Simulation summary

orthorhombic ZrPtSi (#62), (2 1 0)-oriented surface, slab: large by RPBE → CO adsorption energy (RPBE) -1.03 eV
tetragonal WCrSi (#139), (0 0 1)-oriented surface, slab: large by RPBE → CO adsorption energy (RPBE) -0.55 eV